First-principles data

Within r²SCAN, Sc2ZrNi3Si3 [P-6m2, hexagonal] (remark: the magnetic order is undecided) is found to have a net moment of 0.04 μB/atom.